Simulation summary

Q: What does r²SCAN give for ZrTi (Pnma)?
A: The ΔH_f is 0.06 eV atom⁻¹.